Calculated properties

Compound	Space group	Functional	Energy relative to the I-42m order [meV/atom]
ordered InAs₀.₂₅Sb₀.₇₅	#38	DFT-PBEsol	7.685
AgCuIn₂S₄	#5	DFT-PBEsol	0.381